Simulation summary

1. Ba₄Sn₃O₁₀ [I4/mmm]: r²SCAN mh* (ab plane) 4.2 m0, c-axis hole effective mass 4.2 m0